Simulation summary

Task: estimate the HSE06 result for Mg2PdO3 (magnesium palladium oxide) (Immm) (remark: doubtful: a missing or small moment may come from starting with too little spin, or none).
Answer: calculated bandgap 0.0 eV

Task: estimate the r2SCAN result for Ti6RhP2 (titanium rhodium phosphide) (P-62m).
Answer: real part of the relative permittivity at 633 nm -4.0 and imaginary part of the dielectric function at 633 nm 26

Q: What does r²SCAN+rVV10 shifted to the HSE06 gap give for RbAuS3 (C2/c)?
A: The static refractive index n(0) is 2.29, the optical permittivity ε_opt is 5.24, the index of refraction at 589 nm is 2.44, the double refraction at long wavelengths is 0.368, the Δn at 589 nm is 0.459 and the Abbe coefficient is 9.7.

Task: estimate the r²SCANh result for Ti7SiO16 (R-3) (remark: without LO-TO splitting).
Answer: highest phonon wavenumber at q = 0 (without LO–TO splitting) 752 cm-1

Task: estimate the PBEsol+SOC result for Mn2CoNi3 intermetallic (Cmmm).
Answer: magnetic moment per atom 1.4 μB per atom

Q: What does r2SCAN give for LaRh2GaAs (lanthanum rhodium gallium arsenide) (P4/nmm)?
A: The As-4p N(E_F) per eV per As atom is 0.48.

Task: estimate the PBEsol result for Ni2PtF8 (nickel platinum fluoride) (C2/m) (remark: not the ground state).
Answer: enthalpy of formation -1.4 eV per atom

Task: estimate the r2SCAN result for Mn2Au5 intermetallic (C2/m).
Answer: C44 65.0 GPa, C55 35.2 GPa, C66 60.9 GPa, C15 -0.1 GPa, C25 -4.5 GPa and C35 2.4 GPa

Task: estimate the r²SCAN with HSE06 band edges result for F on O's site in Mg6TiO8 (Fm-3m) (site 24e at 0.23 0 0) (remark: further charges may be stable).
Answer: emission FWHM at 300 K for hole capture in charge state 0 0.68 eV

Q: What does r2SCAN give for Pd6Ge2Si (P-62m)?
A: The interband contribution to ε_2 at 3 eV is 13 and the interband contribution to ε_2 at 5 eV is 7.8.

Q: What does the study of doping limits (r²SCAN, against HSE06's band edges) give for In3GaO6 (indium gallium oxide) (Ia-3)?
A: The E_pin(p-type) − E_VBM is 1.01 eV and the n-type Fermi-level limit below E_C is -1.63 eV.

Task: estimate the r2SCAN result for B1 NdS.
Answer: intraband plasma frequency 6.77 eV, square root of the mean-square Fermi velocity 9.58 ×10⁵ m/s and bulk resistivity × electron mean free path 10.8 ×10⁻¹⁶ Ω m²

Q: What does HSE06 give for the (001) facet of Ir5Rh4 intermetallic (Immm) (22.8 Å film) (remark: doubtful: it includes the strain energy of another functional's geometry)?
A: The surface formation energy is 3.2 J m⁻².

Q: What does PBEsol give for Tl2SnS3 (thallium tin sulfide) (C2/m)?
A: The enthalpy of formation is -0.4 eV per atom.

Task: estimate the optPBE-vdW result for the (100) facet of Pt4CuGa intermetallic (C2/m) (5.5 Å film).
Answer: electronic DOS in a window of about ±0.2 eV centered on the Fermi energy 0.902 states/eV per atom

Q: What does r²SCANh+SOC give for Cs2TiBr5I (I4mm) (-1% biaxial strain in the (110) plane)?
A: The calculated smallest direct gap is 1.877 eV, the E(ε) − E(0) is 0.411 meV per atom and the avg. in-plane stress (+ = tension) is -0.185 GPa.